Simulation summary

At the MS1 level, LaNiSi₂ (R3̄m) (cell parameters taken from SrNiSi₂) shows a D(E) averaged from about 0.2 eV below to about 0.2 eV above E_F of 0.381 states/eV per atom and an average Fermi velocity of 5.938 10⁵ m/s.
At the r2SCAN+rVV10 level, SrAgSb (P6̄2m) shows a fraction of incident sunlight absorbed by an opaque specimen of 57 %, a daylight transmittance of a 10 nm film of 23 %, a bandwidth of hyperbolic dispersion of 0.00 eV and an average interband ε₂ between 800 and 2500 nm of 2.8.
According to r2SCAN meta-GGA, a (011̄2)-oriented surface of Ni₃PtGa₃Al (R3) (treated as non-magnetic) has a surface formation energy of 1.7 J m-2.
At the SCAN level, V (Im-3m) shows a spin moment per V atom of 0.18 μ_B.